DFT results

ZnGeO₃ ilmenite by derived from AFQMC on cohesion (with the RPA's size correction) => correlation contribution to the cohesive energy 1.94 eV per atom